Crystal  Symmetry  Case  Theory  Remark  Surface energy [J m⁻²]
C49 ZrSi2  -  (111) facet  PBEsol  -  1.8
ErTaIr6  P4/mmm  (211) surface  r²SCAN  -  2.6
double perovskite Sr2AlTaO6  Fm-3m  (110) surface  r²SCAN  -  1.6
In2TeO6  P321  (01-11) surface  r²SCAN  may be polar  1.3
Sr3CaN2Cl2  Cm  (010) facet  r²SCAN  -  0.9
Fe13Ge2  C2/m  (401) facet  r²SCAN  -  2.2
Hf3N  R-3c  (11-23) facet  r²SCAN  -  2.1
Cs3AlO3  P2_1/c  (120) facet  r²SCAN  -  0.3
antiperovskite Sc3AlC  Pm-3m  (110) facet  r²SCAN  -  1.9
W2CoPt  I4/mmm  (100) facet, 9.4 Å film  BLYP  doubtful: it includes the strain energy of another functional's geometry  2.2
orthorhombic HoRhO3  -  (010) facet  r²SCAN  may be polar  2.2
Ti4Ir3  P-1  (011) facet  r²SCAN  -  2.0
NbO(PO4)  Cc  (201) facet  r²SCAN  -  1.1
IrSbTe  P2_13  (100) facet  r²SCAN  -  1.1
CsCu3S2  P-3m1  (0001) facet  r²SCAN  -  0.2
CaLaSn2  Amm2  (001) facet  r²SCAN  -  0.6